Computed values

Crystal; Space group; Functional; Volume of the unit cell (4 atoms) [Å³]; Volume per atom [Å³]
ZnSb; P-1; PET-OMat-S (machine-learned potential); 108.8; 27.19